Computed values

Within r²SCAN, SrCuIrO₅ [C2/c] (remark: has imaginary modes; without LO-TO splitting) is found to have a highest phonon wavenumber at q = 0 (without LO–TO splitting) of 759 1/cm.
Rh₃Pt₂B₂ [C2/m] was studied in r²SCAN, where its m(Pt) equals 0.04 μ_B.
LaCuSb [I4₁md] was studied in HSE06, where its calculated band gap equals 0.00 eV.
Within r²SCAN+rVV10, La₃Y₃ScSe₈ [R3̄m] is found to have an avg. Bader charge (La) of 1.57 e, an avg. Bader charge (Y) of 1.80 e, an avg. Bader charge (Sc) of 1.70 e and an avg. Bader charge (Se) of -1.47 e.
Zr₃Te [P4/mmm] was studied in r²SCAN, where its plasma frequency equals 3.87 eV, its √⟨v_F²⟩ equals 4.30 ×10⁵ m/s, its interconnect figure of merit ρλ equals 14.9 ×10⁻¹⁶ Ω m², its lowest free-carrier plasma energy equals 3.43 eV, its largest principal plasma frequency equals 4.62 eV and its product of resistivity and electron mean free path along the most favourable axis equals 11.6 ×10⁻¹⁶ Ω m².
W₄Cr₃ [P6/mmm] was studied in r²SCAN, where its product of resistivity and electron mean free path along the least favourable axis equals 10.3 ×10⁻¹⁶ Ω m².
NiRh₆Pt [P4/mmm] was studied in r²SCAN, where its Ni 3d PDOS at E_F (states/eV/Ni atom) equals 0.88, its Rh 4d PDOS at E_F (states/eV/Rh atom) equals 1.19 and its Pt 5d PDOS at E_F (states/eV/Pt atom) equals 0.95.
Within r²SCAN+U+rVV10, NaFeO(SeO₃) [P2₁2₁2₁] is found to have a net magnetic moment μ of 0.00 Bohr magnetons per atom.